1. tetragonal SrCa2MgNi in P4/mmm: r²SCAN plasma frequency 3.27 eV, r.m.s. Fermi speed 4.77 ×10⁵ m/s, ρλ 23.5 ×10⁻¹⁶ Ω m², ħω_p,min 3.17 eV, maximum plasma energy ħω_p 3.45 eV, product of resistivity and electron mean free path along the most favourable axis 21.3 ×10⁻¹⁶ Ω m²